Simulation summary

orthorhombic CaVO3 (Pnma)
functional: HSE06
unit cell volume: 214.0 Å³
number of formula units Z: 4

Ta<sub>2</sub>TiSi<sub>3</sub>C<sub>6</sub> (P3m1)
functional: r2SCAN-L
unit cell volume (12 atoms): 145.3 Å³

(NH<sub>4</sub>)<sub>8</sub>Ti(TeBr<sub>6</sub>)<sub>3</sub>Br<sub>6</sub> (Pm-3m)
functional: HSE06+D3
unit cell volume: 1159 Å³
number of formula units Z: 1

HfSn3 (Pmmm)
functional: r2SCAN
unit cell volume (Z = 4): 413.8 Å³

intermetallic Fe<sub>2</sub>Co (P-3m1)
functional: EAM (force field)
unit cell volume (6 atoms): 68.91 Å³

lead selenide (PbSe) (Cmcm)
functional: r2SCAN+rVV10
unit cell volume (8 atoms): 227.4 Å³
volume per atom: 28.42 Å³

wurtzite ZnTe (P6<sub>3</sub>mc)
functional: LDA
unit cell volume (Z = 2): 108.4 Å³
volume per atom: 27.09 Å³

intermetallic Y<sub>3</sub>Ru<sub>2</sub>Sn (P4/mmm)
functional: LDA
unit cell volume: 123.6 Å³
number of atoms in the cell: 6
volume per atom: 20.61 Å³

PbO-type FeTe
functional: r2SCAN+rVV10
unit cell volume: 100.6 Å³
number of formula units Z: 2
volume per atom: 25.14 Å³

B1 ScSb
functional: RPBE
unit cell volume: 210.6 Å³
number of atoms in the cell: 8
volume per atom: 26.32 Å³

scandium indium oxide (Sc<sub>2</sub>InO) (R-3m)
functional: MACE-MPA-0 (machine-learned potential)
unit cell volume (hexagonal axes): 204.9 Å³
number of atoms in the cell: 12

Pt6AgAu3Cu4 (P1)
functional: EAM (force field)
unit cell volume: 199.9 Å³
number of formula units Z: 1

CuAgZnGeS<sub>4</sub> (I-4)
functional: LDA
unit cell volume (16 atoms): 303.4 Å³

indium gallium zinc oxide (InGaZnO<sub>4</sub>) (R3m)
functional: r2SCAN
unit cell volume (hexagonal axes, 21 atoms): 244.5 Å³

InOF (Fddd)
functional: r2SCAN
unit cell volume: 605.8 Å³
number of formula units Z: 16

CH3BCl5NSi (P21/m)
functional: LDA
unit cell volume: 389.9 Å³
number of atoms in the cell: 24